DFT results

| crystal | symmetry | theory | result |
|---|---|---|---|
| Bi9Cu2Pr3Ca6 | P-3 | DFT (PBE) | unit-cell volume 648.6 Å³; number of formula units Z 1 |
| thortveitite (scandium disilicate) | C2/m | DFT (PBEsol) | unit cell volume 253.0 Å³; number of atoms in the cell 22 |
| ZrHfBr7Cl | P1 | DFT (LDA) | unit-cell volume 290.4 Å³; number of atoms in the cell 10 |
| Nb3Mg2Tb2NaB12 | P-6m2 | r2SCAN+rVV10 | cell volume V (Z = 1) 230.4 Å³ |
| CSi5 | Amm2 | DFT (PBE) | cell volume V (Z = 4) 405.2 Å³; volume per atom 16.88 Å³ |
| PdLa | Pnma | rVV10 | unit cell volume 210.6 Å³; number of atoms in the cell 8; volume per atom 26.33 Å³ |
| SrPd2Ga3 | P6/mmm | r2SCAN+rVV10 | volume of the conventional unit cell (6 atoms) 110.3 Å³ |
| NbNS | P21/c | DFT (PBEsol) | cell volume V 162.7 Å³; number of formula units Z 4 |
| WMnSr2O6 | Fm-3m | PET-OMat-S+D3(BJ) (machine-learned potential) | unit cell volume 532.0 Å³; number of formula units Z 4; volume per atom 13.30 Å³ |
| Sn2S | P63/mmc | DFT (PBEsol) | unit-cell volume (Z = 2) 141.4 Å³; volume per atom 23.57 Å³ |
| Mo3Ca2As3 | P-6m2 | DFT (r2SCAN) | unit cell volume 335.5 Å³; number of atoms in the cell 16 |
| Zr3HfSi3Ge | Pm | DFT (r2SCAN) | cell volume V 142.0 Å³; number of formula units Z 1 |